formula	symmetry	case	method	remark	cleavage energy [J/m²]
MoWS4	Cm	sheet, 2 layers	PET-OMat-S+D3(BJ) (machine-learned potential)	-	0.52
cadmium chloride	R-3m	nanosheet, thickness 1 layer	r2SCAN+D3(BJ)	-	0.19
alpha-titanium trichloride	-	nanosheet, thickness 1 layer	r2SCAN+D3(BJ)	doubtful: the reference from which the result counts may be unsound	0.14
GST124	R3m	nanosheet, thickness 1 layer	rev-vdW-DF2	-	0.41
WMoO6	Pmc2_1	nanosheet, thickness 1 layer	r2SCAN+rVV10	-	0.43
Bi2Sb2SeTe5	C2/m	nanosheet, thickness 1 layer	SevenNet-0+D3(BJ) (machine-learned potential)	-	0.40
CuGaI4	C2/m	nanosheet, 2-layer	PET-OMat-S+D3(BJ) (machine-learned potential)	-	0.30
Ga2TeSe	R3m	nanosheet, 2-layer	CHGNet 0.3.0+D3(BJ) (machine-learned potential)	-	0.42
3R-WS2	R3m	sheet, 5 layers	PBE+D3(BJ)	-	0.58
TiSSe	P3m1	sheet, 1 layer	PBE+D3(BJ)	-	0.54
Pt2STe	R3m	nanosheet, 4-layer	LDA	-	0.67
2H-tantalum disulfide	-	nanosheet, 5-layer	PBE+D3(BJ)	-	0.55
BiSbSeTe2	R3m	nanosheet, 2-layer	MACE-MPA-0+D3(BJ) (machine-learned potential)	-	0.46
rhombohedral antimony selenide	R-3m	nanosheet, 2-layer	PBE+D3(BJ)	-	0.43
WMoS2Se2	Cm	nanosheet, thickness 1 layer	r2SCAN+D3(BJ)	-	0.43
ScSbSeTe2	Cm	nanosheet, 2-layer	PET-OMat-S+D3(BJ) (machine-learned potential)	-	0.41
SnGeS2Se2	C2/m	nanosheet, 2-layer	LDA	-	0.19
GePtS2Se2	P2/m	nanosheet, 2-layer	rVV10	-	0.45
beta-magnesium chloride	-	nanosheet, 3-layer	rVV10	-	0.24
In2TeSe	Cm	nanosheet, thickness 1 layer	MACE-MPA-0+D3(BJ) (machine-learned potential)	-	0.29
boron nitride	P-6m2	nanosheet, 2-layer	r2SCAN+rVV10	-	0.40
InGaS2	P-3m1	nanosheet, 2-layer	MACE-MPA-0+D3(BJ) (machine-learned potential)	-	0.28
BiSbSe2Te	R3m	sheet, 2 layers	PET-OMat-S+D3(BJ) (machine-learned potential)	-	0.38
3R-MoS2	R3m	sheet, 3 layers	PET-OMAD-S+D3(BJ) (machine-learned potential)	-	0.91
ZrTiSe4	P2/m	nanosheet, 2-layer	LDA	-	0.28
Sn2S3Se	Cm	sheet, 2 layers	r2SCAN+D3(BJ)	-	0.30
MnCl3	P3212	sheet, 2 layers	r2SCAN+rVV10	not the ground state	0.18
WSSe	R3m	nanosheet, 2-layer	PBE+D3(BJ)	-	0.63
BiSbTe3	P2/m	nanosheet, thickness 1 layer	r2SCAN+rVV10+SOC	doubtful: it includes the strain energy of another functional's geometry	0.30
HfSnSe4	P2/m	nanosheet, 2-layer	PBE+D3(BJ)	-	0.39
PbSnO2	P2_1/m	nanosheet, thickness 1 layer	rev-vdW-DF2	-	0.36
SnGeSeTe	Pm	sheet, 1 layer	r2SCAN+rVV10	doubtful	0.52